DFT results

| formula | space group | method | rms Fermi velocity [10⁵ m/s] | plasma frequency along the a axis [eV] | ωp,b [eV] | ωp,c [eV] | r2SCAN mean in-plane plasma frequency ωp,∥ [eV] |
|---|---|---|---|---|---|---|---|
| rhombohedral Y4C2Se | R-3m | r2SCAN meta-GGA | 3.57 | 2.91 | 2.91 | 0.82 | 2.91 |